First-principles data

Compound	Space group	Case	Theory	Remark	Result
Ti4GeSi3	P21/m	neutral Si vacancy, site 2e at 0.85 0.25 0.27, Si-rich	r2SCAN	-	formation energy of the unrelaxed defect 2.59 eV
BaCa2Sn	Cmcm	-	HSE06	-	cell volume per atom 40.7 Å^3/atom
HfCoRhCu	Pmmm	-	r2SCAN	-	calculated band gap 0.00 eV
ZrAu	P4/mmm	-	rSCAN	doubtful: it includes the strain energy of another functional's geometry	heat of formation -0.52 eV atom⁻¹